First-principles data

monoclinic Sc2Se3 in C2/c, #15 was studied in DFT (r2SCAN), where its per-atom electron population of the occupied Sc(3d) states equals 1.6, its per-atom electron population of the occupied Se(4p) states equals 4.7 and its VBM-referenced center of mass of the occupied Se 4p partial DOS equals -2.41 eV.

La3Rh6Bi5 in Pmmn was studied in DFT (r2SCAN), where its per-atom electron population of the occupied La(5d) states equals 2.1, its La 5d-band center vs. E_F (occupied states) equals -2.48 eV, its per-atom electron population of the occupied La(4f) states equals 0.2, its La 4f-band center vs. E_F (occupied states) equals -1.74 eV, its per-atom electron population of the occupied Rh(4d) states equals 8.5 and its Rh 4d-band center vs. E_F (occupied states) equals -2.36 eV.

Within DFT (r2SCAN), Zr3Mn in P4/mmm is found to have a per-atom electron population of the occupied Zr(4d) states of 3.2, a Zr 4d-band center vs. E_F (occupied states) of -1.43 eV, a per-atom electron population of the occupied Mn(3d) states of 5.5 and a Mn 3d-band center vs. E_F (occupied states) of -2.78 eV.

Within DFT (r2SCAN), BaB5O7F3 in Cmc21 is found to have a per-atom electron population of the occupied Ba(5p) states of 5.9, a VBM-referenced center of mass of the occupied Ba 5p partial DOS of -9.20 eV, a per-atom electron population of the occupied B(2p) states of 1.0, a VBM-referenced center of mass of the occupied B 2p partial DOS of -4.95 eV, a per-atom electron population of the occupied O(2p) states of 4.9 and a VBM-referenced center of mass of the occupied O 2p partial DOS of -2.78 eV.